Computed values

## NiAu3 in P4/mmm, (110) surface, 4.1 Å film
GGA-PBEsol results
DOS near E_F (about ±0.2 eV): 1.194 states/eV per atom
electron spin polarization in an energy window around E_F: -63.76 %
largest atomic spin magnetic moment: 0.473 μB

## CaNi2Cd in R-3m, on the lattice of BaNi2Cd
HSE results
DOS near E_F (about ±0.2 eV): 0.408 states/eV per atom
Fermi velocity averaged over the Fermi surface: 6.338 10⁵ m/s

## tetragonal Os4Au5 in I4/mmm, No. 139
HSE results
DOS near E_F (about ±0.2 eV): 0.588 states/eV per atom

## tetragonal Mn4Co2GaSi in P-4m2, No. 115
r²SCAN results
DOS near E_F (about ±0.2 eV): 0.834 states/eV per atom
electron spin polarization in an energy window around E_F: -12.45 %
largest atomic spin magnetic moment: 2.738 μB

## Zr2AgNi3In2 in P-4m2
GGA-PBEsol results
DOS near E_F (about ±0.2 eV): 0.664 states/eV per atom

## orthorhombic YIrGe2 in Cmcm, No. 63
GGA-PBEsol results
DOS near E_F (about ±0.2 eV): 0.419 states/eV per atom
polycrystalline shear modulus in the Voigt-Reuss-Hill approximation: 33.57 GPa
Young's modulus E in the Hill approximation: 92.25 GPa
Voigt-Reuss-Hill Poisson ratio ν_VRH: 0.374
longitudinal sound velocity v_l (polycrystalline): 4.234 km/s
shear sound speed (polycrystalline): 1.899 km/s

## orthorhombic RhCu in Amm2, No. 38
optPBE-vdW results
DOS near E_F (about ±0.2 eV): 1.429 states/eV per atom

## tetragonal Co2NiAl5 in I4mm, No. 107
LDA results
DOS near E_F (about ±0.2 eV): 0.504 states/eV per atom

## tetragonal TiAu4 in I4/m, No. 87
HSE results
remark: doubtful: the average over energy may be far from the value at the Fermi level itself, and can even change the other way
DOS near E_F (about ±0.2 eV): 0.360 states/eV per atom

## Zr3S3Se2Te in P3m1, -1.6% biaxial strain in the (0001) plane
HSE06+D3(BJ) results
DOS near E_F (about ±0.2 eV): 0.145 states/eV per atom
strain energy E_s: 4.525 meV per atom
⟨σ_∥⟩ (tension positive): -2.001 GPa

## cubic Ra2SrPtO6 in Fm-3m, No. 225
GGA-PBEsol results
DOS near E_F (about ±0.2 eV): 0.998 states/eV per atom
polycrystalline shear modulus in the Voigt-Reuss-Hill approximation: 44.81 GPa
Young's modulus E in the Hill approximation: 118.5 GPa
stiffness matrix element C11: 226.4 GPa
stiffness matrix element C12: 53.23 GPa
stiffness matrix element C44: 27.88 GPa

## monoclinic NiAgCu2 in P2/m, No. 10, (100) in-plane biaxial strain of +2%
GGA-PBEsol results
DOS near E_F (about ±0.2 eV): 0.501 states/eV per atom
Fermi velocity averaged over the Fermi surface: 5.156 10⁵ m/s
strain energy E_s: 8.050 meV per atom
⟨σ_∥⟩ (tension positive): 5.178 GPa